DFT results

sulphuryl chloride (SO2Cl2) [Fdd2]
functional: r²SCAN+rVV10
hole eff. mass (a direction): 7.3 mₑ
hole effective mass along the c axis: 9.2 mₑ
effective mass of holes in the b direction: 15 mₑ

iron(III) phosphate (FePO4) [Pbca]
functional: r²SCAN+U
hole effective mass along the c axis: 4.0 mₑ
effective mass of holes in the b direction: 5.2 mₑ
hole eff. mass (a direction): 5.7 mₑ

AgTaTeO6 [P-31c]
functional: r²SCAN
hole effective mass in the ab plane: 2.5 mₑ
hole effective mass along the c axis: 1.6 mₑ

Ce7BBr12 [R-3]
functional: r²SCAN+U
hole effective mass along the c axis: 1.3 mₑ